{"formula": "orthorhombic TlICl₄", "sg": "Imma, No. 74", "xc": "r2SCAN meta-GGA", "net moment [μB per formula unit]": 0.00}
{"formula": "cubic LiCo₂Si", "sg": "Fm3̄m, No. 225", "xc": "DFT (PBEsol)", "net moment per formula unit [μB]": 0.00}
{"formula": "Ga2B", "sg": "P2", "xc": "r2SCAN meta-GGA", "total spin moment [μB/formula unit]": 0.00}
{"formula": "AgMnAuAsTe4", "sg": "I-4", "xc": "LAK", "remark": "another spin order may be lower", "magnetic moment [μB per formula unit]": 4.00}
{"formula": "rhombohedral Li₂OsCl₆", "sg": "R3̄, No. 148", "xc": "r2SCAN+SOC", "remark": "another spin order may be lower", "net moment [μB/formula unit]": 1.84}
{"formula": "rhombohedral Sc₃Ti₃N₅", "sg": "R3m, No. 160", "xc": "r2SCAN meta-GGA", "total spin moment per formula unit [μB]": 0.00}
{"formula": "CsMgVF6", "sg": "Imma", "xc": "r2SCAN meta-GGA", "remark": "other calculations of this phase find no net moment", "magnetic moment [μB/formula unit]": 2.00}
{"formula": "orthorhombic Zn₂InPS₂", "sg": "Pca2₁, No. 29", "xc": "r2SCAN+rVV10", "magnetic moment [μB/formula unit]": 0.00}
{"formula": "tetragonal CaCrO₂", "sg": "P4/mmm, No. 123", "xc": "r2SCAN meta-GGA", "remark": "not the ground state", "net moment [μB per formula unit]": 3.23}
{"formula": "monoclinic Fe₂InO₄", "sg": "C2/m, No. 12", "xc": "r2SCAN meta-GGA", "magnetic moment [μB/formula unit]": 0.00}
{"formula": "monoclinic Sc₃In₂Te₆", "sg": "C2/m, No. 12", "xc": "r2SCAN+rVV10", "net magnetic moment per formula unit [μB]": 0.00}
{"formula": "ScIn2Se4", "sg": "R-3m", "xc": "optB86b-vdW", "total magnetic moment [μB/formula unit]": 0.00}
{"formula": "LiScZrO4", "sg": "Pnma", "xc": "r2SCAN meta-GGA", "net moment [μB/formula unit]": 0.00}
{"formula": "trigonal InFe₂GaO₆", "sg": "P3̄m1, No. 164", "xc": "DFT (PBE)", "remark": "another spin order may be lower", "net moment [μB per formula unit]": 8.47}
{"formula": "cubic Co₂AlSi", "sg": "Fm3̄m, No. 225", "xc": "DFT-LDA", "magnetic moment [μB per formula unit]": 0.90}
{"formula": "monoclinic Ca₂Si₃O₈", "sg": "P2₁/c, No. 14", "xc": "r2SCAN meta-GGA", "total spin moment per formula unit [μB]": 0.00}